DFT results

## ZrSe2S in P21/m
r2SCAN+rVV10 results
cell volume V (8 atoms): 182.0 Å³

## PbGeSi in P-1
PBEsol results
cell volume V (6 atoms): 161.1 Å³

## ZrMo2N3 in #123
vdW-DF3-opt1 results
cell volume V (Z = 2): 128.1 Å³

## SrCuSb in #187
SCAN results
cell volume V (Z = 1): 77.67 Å³
volume per atom: 25.89 Å³

## Na4AgI5 in #166
PET-OMat-S (machine-learned potential) results
cell volume V (hexagonal axes): 1009 Å³
number of atoms in the cell: 30

## CaAg2In in #225
r2SCAN-L results
cell volume V: 349.5 Å³
number of formula units Z: 4

## SrTi3O4 in P-1
r2SCAN+U results
cell volume V (Z = 4): 433.6 Å³
volume per atom: 13.55 Å³

## ZrPt4Hg3Au in #42
MACE-MPA-0 (machine-learned potential) results
remark: doubtful: it relaxed to a cell whose proportions differ from the given one's by over 8%
cell volume V: 649.7 Å³
number of atoms in the cell: 36

## infinite-layer SrCuO2 in #123
HISS results
cell volume V: 52.06 Å³
number of atoms in the cell: 4

## YPt2Ge2 in #129
HSE06 results
cell volume V (Z = 2): 183.6 Å³

## Li7NbO6 in #146
r²SCAN results
cell volume V (hexagonal axes, 42 atoms): 383.9 Å³

## EuMn2B6 in Immm
r²SCAN results
cell volume V (Z = 2): 168.5 Å³
volume per atom: 9.360 Å³

## VFeCoBe in #166
PBEsol results
cell volume V (hexagonal axes): 238.6 Å³
number of formula units Z: 6

## MgYZn2Pb in #119
r²SCAN results
cell volume V (10 atoms): 215.5 Å³

## MgLaNi2Sb2 in #164
HSE06 results
cell volume V (6 atoms): 119.8 Å³
volume per atom: 19.96 Å³

## SnGeTe2 in #123
rSCAN results
cell volume V (4 atoms): 117.9 Å³

## AgCuHgSiSe4 in #82
r²SCAN results
cell volume V: 385.4 Å³
number of formula units Z: 2

## BaPd3Pb2 in #183
r²SCAN results
cell volume V: 143.8 Å³
number of atoms in the cell: 6
volume per atom: 23.97 Å³

## GaAlSb2 in #115
PBEsol results
cell volume V (4 atoms): 115.9 Å³
volume per atom: 28.98 Å³

## V2ZrCo3 in #123
PBEsol results
cell volume V (6 atoms): 76.71 Å³
volume per atom: 12.79 Å³

## zinc-blende ZnS in F-43m
PET-MAD-S 1.6 (machine-learned potential) results
cell volume V: 156.7 Å³
number of formula units Z: 4

## SnGeC14 in #115
LDA results
cell volume V: 116.7 Å³
number of formula units Z: 1

## KNaMo2O4 in R-3m
r2SCAN+U results
cell volume V (hexagonal axes): 305.8 Å³
number of formula units Z: 3

## L12 YPt3
SCAN results
cell volume V: 66.63 Å³
number of atoms in the cell: 4